Compound & Symmetry & Case & Theory & Frequency below which phonons contribute 50% of κ_L in 100 nm grains [cm-1] & Frequency below which phonons contribute 90% of κ_L in 100 nm grains [cm-1] \\
\hline
Ba2MgSbAs & Cmc2_1, #36 & at 600 kelvin & r2SCAN+rVV10 & 34 & 82 \\
TaO(AsO4) & P4/n, #85 & at 600 kelvin & r²SCAN & 87 & 438 \\
LiB6C & Amm2, #38 & at 300 kelvin & r²SCAN & 208 & 482 \\
PdGaF6 & P-1 & at 300 K & r²SCAN & 77 & 174 \\
NiGaAlO4 & Imma, #74 & at 300 kelvin & r2SCAN+U & 132 & 334 \\
Cr2VSe4 & C2/m, #12 & at 300 kelvin & r²SCAN & 80 & 155 \\
AgMg3(CO3)4 & C2 & at 600 K & r²SCAN & 76 & 256 \\
chlorosodalite (Na4Al3Si3O12Cl) & - & at 600 kelvin & r²SCAN & 56 & 321 \\
SrMn(BO3)2 & R-3 & at 300 K & r2SCAN+U & 100 & 327 \\
Mg3MnO4 & Pmmm, #47 & at 300 kelvin & r2SCAN+U & 166 & 376 \\
ZnCr2Se4 & Fd-3m, #227 & at 300 kelvin & r²SCAN & 66 & 140 \\
La5O2NS4 & C2/m, #12 & at 600 kelvin & r²SCAN & 53 & 127 \\